WMoO5 in P-1 by r²SCAN+rVV10 -> computed band gap E<sub>g</sub> 0.00 eV